When PbGa9 (C2) is calculated with PET-OMAD-S (machine-learned potential), the cell volume V (20 atoms) is 387.9 Å³.